Calculated properties

Calculations on Al3ScAs4S16 [I-4, tetragonal] with r²SCAN yield a unit cell volume (Z = 2) of 1197 Å³.